compound & symmetry & theory & electronic permittivity & refractive index & birefringence & reflectance below the gap & electronic polarisability [Å³ per formula unit] \\
\hline
PdSiTe$_3$ & C2/m & HSE06 & 10.2 & 3.20 & 0.867 & 0.274 & 26.8 \\